With PET-MAD-S 1.6 (machine-learned potential), we obtain for Nb4InC2P [P-6m2] a volume of the unit cell (Z = 1) of 118.6 Å³.
With DFT-PBEsol, we obtain for Cu21OTe16 [No. 6] a volume of the unit cell of 739.1 Å³, a number of atoms in the cell of 38 and a volume per atom of 19.45 Å³.
Calculations on WCu3 [No. 225] with DFT-r2SCAN yield a volume of the unit cell (Z = 4) of 201.6 Å³ and a volume per atom of 12.60 Å³.
With DFT-PBEsol, we obtain for Ga2PSb [No. 115] a volume of the unit cell (4 atoms) of 96.22 Å³.
Calculations on CdHgBr2I2 [No. 25] with r²SCAN+D4 yield a volume of the unit cell of 223.6 Å³ and a number of formula units Z of 1.
With HSE06+D3, we obtain for 1T-platinum disulfide a volume of the unit cell (Z = 1) of 55.50 Å³.
Calculations on As2SSe2 [No. 12] with HSE06+D3(BJ) yield a volume of the unit cell of 435.9 Å³ and a number of formula units Z of 4.
Calculations on CoNiSi4 [No. 166] with DFT-PBEsol yield a volume of the unit cell (hexagonal axes) of 229.2 Å³ and a number of atoms in the cell of 18.